Formula, Space group, Method, Remark, Result
MgNiPt2, I4/mmm, DFT (r2SCAN), -, unit cell volume 113.9 Å³; number of formula units Z 2
VRuO4, Cmmm, mBEEF, -, unit cell volume (12 atoms) 120.4 Å³
RbSnInBr5Cl, P1, hybrid DFT (HSE06), "doubtful: the cells may differ in a second way, such as a distortion that only some of them made, so their differences needn't come from the stated change", conventional cell volume 347.3 Å³; number of formula units Z 1
ZrAlGe, #189, DFT-PBEsol, -, volume of the conventional unit cell 156.0 Å³; number of atoms in the cell 9; volume per atom 17.33 Å³
YGaAlN3, #4, PET-MAD-S 1.6 (machine-learned potential), -, unit cell volume (Z = 2) 153.7 Å³
HfAu2Ga, #123, DFT-PBEsol, -, unit cell volume (4 atoms) 70.56 Å³; volume per atom 17.64 Å³
TaFePd4, #65, MACE-MPA-0 (machine-learned potential), -, cell volume 181.0 Å³; number of atoms in the cell 12
ScPdCoIn, #216, DFT-PBEsol, -, unit cell volume 253.5 Å³; number of atoms in the cell 16; volume per atom 15.84 Å³
TaMoFe4, #164, DFT-PBEsol, doubtful, unit cell volume (Z = 2) 144.4 Å³
WC-type niobium nitride, -, DFT (r2SCAN), -, volume of the conventional unit cell 21.72 Å³; number of atoms in the cell 2; volume per atom 10.86 Å³
Mg3O2(OH)2, #166, DFT (r2SCAN), -, cell volume (hexagonal axes) 229.2 Å³; number of formula units Z 3
Ca3PtO4, #71, r²SCAN+rVV10, -, unit cell volume (16 atoms) 211.7 Å³
monoclinic ZrO2, P21/c, rigid-ion Morse (force field), -, unit cell volume (12 atoms) 141.6 Å³
Ag2SbGaTe4, #39, DFT (r2SCAN), -, cell volume V (32 atoms) 1088 Å³
Mg4Se3Te, Cm, PBEsol+D3, -, unit cell volume (16 atoms) 441.7 Å³; volume per atom 27.61 Å³
CdGaAlSe3Te, P1, hybrid DFT (HSE06), -, unit cell volume 195.0 Å³; number of atoms in the cell 7
BaAg2SiSe4, #23, DFT (r2SCAN), -, cell volume V (16 atoms) 423.6 Å³
Nb3Cu, Pm-3n, mBEEF, -, unit cell volume 130.0 Å³; number of atoms in the cell 8
Cd3HgSe2Te2, #156, Stillinger-Weber (force field), -, unit-cell volume 245.2 Å³; number of formula units Z 1; volume per atom 30.65 Å³
Cd2Zn2Se3S, Fmm2, Stillinger-Weber (force field), -, volume of the conventional unit cell 780.1 Å³; number of formula units Z 4
La2Ag5Ga3, #72, DFT (r2SCAN), -, unit cell volume 860.8 Å³; number of formula units Z 4
Hf4Ag3PdCu4, #25, DFT (r2SCAN), -, unit cell volume (12 atoms) 197.7 Å³
CaZn, R-3m, PET-OMat-S (machine-learned potential), -, unit cell volume (hexagonal axes) 358.7 Å³; number of atoms in the cell 12
TlTiSbO6, #149, DFT (r2SCAN), -, unit-cell volume 110.4 Å³; number of atoms in the cell 9; volume per atom 12.27 Å³
Mn2Co4PdPtNi8, #121, PET-OMat-S (machine-learned potential), -, unit cell volume (Z = 2) 371.5 Å³; volume per atom 11.61 Å³
Mn5Al, #65, PET-OMat-S (machine-learned potential), -, cell volume 136.9 Å³; number of formula units Z 2
Rb2ZrI3Br3, #166, DFT (r2SCAN), -, volume of the conventional unit cell (hexagonal axes) 2174 Å³; number of formula units Z 6
CsLiTe, #129, DFT (LDA), -, volume of the unit cell 192.8 Å³; number of formula units Z 2; volume per atom 32.14 Å³
In(SH)S, #31, r²SCAN+rVV10, -, unit cell volume (Z = 2) 145.0 Å³
PtAgCu6, #123, DFT (r2SCAN), -, volume of the conventional unit cell 101.6 Å³; number of formula units Z 1
RbLiZnO2, #12, hybrid DFT (HSE06), -, unit cell volume (20 atoms) 275.9 Å³
CdSnI2Br2, #12, DFT (LDA), -, volume of the conventional unit cell 401.6 Å³; number of formula units Z 2